Na3YCl6 in R-3 by PET-MAD-S 1.6 (machine-learned potential) => cell volume (hexagonal axes) 795.9 Å³, number of formula units Z 3